{"compound": "NaLi3BaTe3", "space_group": "#25", "method": "DFT-PBEsol", "unit cell volume [Å³]": 218.2, "number of formula units Z": 1, "volume per atom [Å³]": 27.28}
{"compound": "NaLi2Co3O6", "space_group": "#12", "method": "DFT-PBEsol", "conventional cell volume [Å³]": 202.3, "number of formula units Z": 2}
{"compound": "Sn3Pb", "space_group": "#221", "method": "PET-OMAD-S (machine-learned potential)", "volume of the conventional unit cell [Å³]": 109.3, "number of atoms in the cell": 4, "volume per atom [Å³]": 27.32}
{"compound": "BaAuAgGe2", "space_group": "#22", "method": "optPBE-vdW", "conventional cell volume (20 atoms) [Å³]": 475.5}
{"compound": "Hf2InC", "space_group": "R-3m", "method": "DFT-PBEsol", "volume of the conventional unit cell (hexagonal axes, Z = 3) [Å³]": 206.4}
{"compound": "CaLaNi10", "space_group": "#115", "method": "DFT-r2SCAN", "cell volume (Z = 1) [Å³]": 162.8}
{"compound": "BaZnBi2", "space_group": "#44", "method": "DFT-r2SCAN", "unit cell volume [Å³]": 521.1, "number of formula units Z": 4}
{"compound": "Ga5BP4Sb2", "space_group": "#25", "method": "DFT-r2SCAN", "volume of the conventional unit cell (Z = 1) [Å³]": 253.7}
{"compound": "HgZnO2", "space_group": "I-4m2", "method": "r2SCAN+rVV10", "unit cell volume [Å³]": 128.2, "number of formula units Z": 2, "volume per atom [Å³]": 16.03}
{"compound": "MgZrPd", "space_group": "#189", "method": "SevenNet-l3i5 (machine-learned potential)", "unit cell volume [Å³]": 173.3, "number of formula units Z": 3}
{"compound": "Pb4SnSeTe4", "space_group": "#44", "method": "PET-OMat-S (machine-learned potential)", "unit-cell volume (20 atoms) [Å³]": 678.6}
{"compound": "PbSnF4", "space_group": "#166", "method": "SevenNet-l3i5 (machine-learned potential)", "cell volume V (hexagonal axes, Z = 3) [Å³]": 311.1}
{"compound": "K2AgAuS2", "space_group": "#12", "method": "DFT-HSE06", "cell volume (12 atoms) [Å³]": 336.8}
{"compound": "Ni5AlIn2", "space_group": "#65", "method": "DFT-PBEsol", "unit cell volume (16 atoms) [Å³]": 207.4}
{"compound": "Cs2PbTa6Cl18", "space_group": "#148", "method": "DFT-r2SCAN", "cell volume V (hexagonal axes) [Å³]": 2094, "number of formula units Z": 3, "volume per atom [Å³]": 25.85}
{"compound": "TiSiC2", "space_group": "#160", "method": "SevenNet-0 (machine-learned potential)", "unit cell volume (hexagonal axes) [Å³]": 140.5, "number of formula units Z": 3}
{"compound": "Ho2Cu2In", "space_group": "#127", "method": "DFT-r2SCAN", "unit cell volume [Å³]": 204.9, "number of atoms in the cell": 10}
{"compound": "SnGe2STe2", "space_group": "#44", "method": "DFT-PBEsol", "unit cell volume [Å³]": 307.8, "number of atoms in the cell": 12}
{"compound": "Sc2Mo2C3", "space_group": "C2/m", "method": "DFT-r2SCAN", "conventional cell volume [Å³]": 182.1, "number of atoms in the cell": 14, "volume per atom [Å³]": 13.01}
{"compound": "Ir5Co7", "space_group": "#156", "method": "MACE-MPA-0 (machine-learned potential)", "remark": "not the ground state", "unit-cell volume [Å³]": 152.3, "number of formula units Z": 1}
{"compound": "Li2MgCdBiSb", "space_group": "#25", "method": "DFT (LDA)", "conventional cell volume [Å³]": 145.5, "number of formula units Z": 1}
{"compound": "TlSe-type InGaTe2", "space_group": "I4/mcm", "method": "DFT-PBEsol", "unit cell volume [Å³]": 456.0, "number of formula units Z": 4}
{"compound": "NaCuO2", "space_group": "Pnma", "method": "DFT-r2SCAN", "volume of the unit cell (16 atoms) [Å³]": 179.8, "volume per atom [Å³]": 11.24}
{"compound": "AuGa2PSe2", "space_group": "#119", "method": "DFT-PBEsol", "cell volume (12 atoms) [Å³]": 273.6}
{"compound": "In3SiF7", "space_group": "#8", "method": "r2SCAN+rVV10", "volume of the conventional unit cell (Z = 2) [Å³]": 366.3, "volume per atom [Å³]": 16.65}
{"compound": "MgZnS2", "space_group": "#141", "method": "AM05", "unit cell volume [Å³]": 266.7, "number of formula units Z": 4, "volume per atom [Å³]": 16.67}
{"compound": "PdTaF6", "space_group": "#12", "method": "rVV10", "unit cell volume (Z = 2) [Å³]": 242.8, "volume per atom [Å³]": 15.18}
{"compound": "ZnWF6", "space_group": "#148", "method": "DFT-PBEsol", "volume of the conventional unit cell (hexagonal axes) [Å³]": 318.2, "number of atoms in the cell": 24}
{"compound": "NaTlSe2", "space_group": "#122", "method": "DFT-r2SCAN", "volume of the unit cell (Z = 4) [Å³]": 512.0}
{"compound": "fcc Co", "method": "DFT-PBE", "cell volume (4 atoms) [Å³]": 43.57}
{"compound": "NbVO4", "space_group": "Cmmm", "method": "r2SCAN+U", "unit cell volume (12 atoms) [Å³]": 133.2}
{"compound": "ZnO", "space_group": "#123", "method": "rev-vdW-DF2", "remark": "doubtful", "unit cell volume (Z = 1) [Å³]": 28.81}